Calculated properties

1. BaYNaTe3 in Cmcm: PET-OMAD-S (machine-learned potential) volume of the unit cell 784.5 Å³, number of formula units Z 4, volume per atom 32.69 Å³
2. orthorhombic Al4Ga3Hf3Tl2 in F222, orthorhombic: BEEF-vdW volume of the conventional unit cell 906.1 Å³, number of atoms in the cell 48, volume per atom 18.88 Å³
3. hexagonal C3N4 (carbon nitride) in P63/m, hexagonal: r2SCAN+rVV10 conventional cell volume (Z = 2) 85.68 Å³
4. orthorhombic Au2Cs2S4Sn in Fddd, orthorhombic: r2SCAN+rVV10 volume of the unit cell (72 atoms) 2128 Å³
5. orthorhombic MgRuSc in Cmcm, orthorhombic: r²SCAN unit cell volume (Z = 4) 211.7 Å³
6. MgHf2O5 in Cmcm: r²SCAN unit cell volume 418.8 Å³, number of atoms in the cell 32
7. orthorhombic CaRhSn2 in Cmcm, orthorhombic: GGA-PBEsol unit cell volume (16 atoms) 347.3 Å³
8. rhombohedral ordered HgSe0.5Te0.5 in R3m, rhombohedral: Stillinger-Weber (force field) volume of the unit cell (hexagonal axes, 12 atoms) 370.0 Å³
9. NaMnCrO4 in Imma: GGA-PBE cell volume V (Z = 4) 309.4 Å³, volume per atom 11.05 Å³
10. Sn2SSeTe2 in P3m1: r2SCAN+rVV10 unit-cell volume 168.4 Å³, number of atoms in the cell 6
11. hexagonal La2Si3Zn6 in P-62m, hexagonal: r²SCAN unit-cell volume 204.2 Å³, number of atoms in the cell 11
12. orthorhombic N7Sc4Y3 in Immm, orthorhombic: PET-OMat-S+D3(BJ) (machine-learned potential) unit-cell volume 352.7 Å³, number of formula units Z 2
13. Ce2S2Te in P-3m1: r²SCAN unit cell volume (5 atoms) 146.3 Å³
14. Sc4RuCo in I422: GGA-PBEsol volume of the unit cell 222.9 Å³, number of atoms in the cell 12
15. tetragonal Cl3CsHg in P4/mmm, tetragonal: r2SCAN+rVV10 cell volume V 148.0 Å³, number of formula units Z 1
16. V3HfCN3 in I4mm: r2SCAN+D3(BJ) volume of the conventional unit cell (Z = 2) 151.8 Å³, volume per atom 9.486 Å³